1. KSr2SbO [P4/mmm]: r²SCAN unit-cell volume 135.3 Å³, number of atoms in the cell 5
2. InSr<sub>5</sub> [Cmmm]: r²SCAN unit cell volume 543.8 Å³, number of formula units Z 2, volume per atom 45.32 Å³
3. ScYN2 [P4/mmm]: GGA-PBEsol unit cell volume 51.32 Å³, number of formula units Z 1
4. ordered Ti<sub>3</sub>Mo<sub>0.5</sub>W<sub>0.5</sub>Ge<sub>2</sub> [C2/m]: HSE unit cell volume (24 atoms) 368.6 Å³
5. RbKBr2 [R-3m]: GGA-PBEsol unit cell volume (hexagonal axes) 451.9 Å³, number of formula units Z 3
6. Sc2NbO5 [P21/c]: r²SCAN unit cell volume 372.8 Å³, number of atoms in the cell 32
7. AuAl2S3I [Cm]: GGA-PBEsol unit-cell volume (Z = 2) 327.4 Å³
8. Zn<sub>2</sub>TeS [I-42d]: r2SCAN+rVV10 conventional cell volume 373.9 Å³, number of formula units Z 4
9. strontium zinc oxysulfide (SrZnOS) [Pca2<sub>1</sub>]: r²SCAN unit-cell volume (16 atoms) 312.6 Å³, volume per atom 19.54 Å³
10. Ge4S3Se [R-3m]: GGA-PBEsol unit cell volume (hexagonal axes) 470.9 Å³, number of formula units Z 3, volume per atom 19.62 Å³
11. FeRu<sub>3</sub>La<sub>2</sub> [R-3m]: r²SCAN (remark: doubtful) cell volume (hexagonal axes, 18 atoms) 335.5 Å³, volume per atom 18.64 Å³
12. ordered Cd<sub>0.6</sub>Zn<sub>0.4</sub>Se<sub>0.4</sub>Te<sub>0.6</sub> [R3m]: GGA-PBEsol cell volume (hexagonal axes, 30 atoms) 877.2 Å³
13. antifluorite dimagnesium stannide: GGA-PBE unit cell volume 315.7 Å³, number of atoms in the cell 12
14. Ni<sub>3</sub>PtTi<sub>4</sub>Si<sub>4</sub> [Pm]: r²SCAN volume of the conventional unit cell (Z = 1) 161.0 Å³
15. AlInSe<sub>2</sub>S [Cc]: r2SCAN+rVV10 cell volume 521.8 Å³, number of atoms in the cell 20
16. InNaTe [Cmcm]: r2SCAN+rVV10 unit cell volume 376.1 Å³, number of atoms in the cell 12
17. ordered Ba<sub>0.5</sub>Sr<sub>0.5</sub>BF<sub>5</sub> [Imm2]: GGA-PBEsol volume of the unit cell (28 atoms) 365.1 Å³
18. TlSe-type thallium monosulfide: PBE0 unit cell volume (16 atoms) 433.6 Å³
19. RhNi<sub>2</sub>Sb [P4/mmm]: r²SCAN unit cell volume 53.92 Å³, number of atoms in the cell 4, volume per atom 13.48 Å³
20. Ga<sub>2</sub>In [I4/mmm]: r²SCAN cell volume (6 atoms) 124.3 Å³, volume per atom 20.72 Å³
21. scandium orthoaluminate perovskite [Pnma]: rigid-ion Morse (force field) conventional cell volume 189.9 Å³, number of atoms in the cell 20
22. BaCoTe3 [P63/mmc]: r²SCAN volume of the conventional unit cell (10 atoms) 302.7 Å³
23. FeRbF<sub>6</sub> [R-3m]: HSE conventional cell volume (hexagonal axes) 391.5 Å³, number of formula units Z 3, volume per atom 16.31 Å³
24. Ni<sub>3</sub>PtZr<sub>2</sub>Si<sub>4</sub> [P-4m2]: HISS+SOC cell volume V 138.2 Å³, number of atoms in the cell 10, volume per atom 13.82 Å³
25. ordered Rb<sub>0.5</sub>K<sub>0.5</sub>IO<sub>3</sub> [P2<sub>1</sub>/c]: r²SCAN unit cell volume (20 atoms) 395.4 Å³, volume per atom 19.77 Å³
26. Al<sub>3</sub>Co<sub>4</sub>W [I4/mmm]: SevenNet-l3i5 (machine-learned potential) unit cell volume 199.2 Å³, number of atoms in the cell 16
27. SnTiS<sub>2</sub>Se<sub>2</sub> [C2/m]: LDA conventional cell volume 252.3 Å³, number of formula units Z 2
28. In<sub>3</sub>Ti<sub>4</sub>Hf<sub>2</sub>N<sub>3</sub> [C2/c]: r²SCAN unit cell volume (Z = 4) 725.8 Å³
29. Al<sub>2</sub>ScB<sub>6</sub> [P6/mmm]: r²SCAN volume of the conventional unit cell (Z = 1) 80.10 Å³
30. Ba<sub>2</sub>Pb<sub>3</sub>SrB<sub>2</sub>N<sub>6</sub> [I4mm]: vdW-DF3-opt1 volume of the conventional unit cell (Z = 2) 523.3 Å³
31. Zr<sub>4</sub>BaTe<sub>8</sub> [P-3m1]: r2SCAN+rVV10 conventional cell volume 475.3 Å³, number of atoms in the cell 13, volume per atom 36.56 Å³
32. Ruddlesden-Popper barium orthoplumbate [I4/mmm]: LDA unit cell volume 237.9 Å³, number of formula units Z 2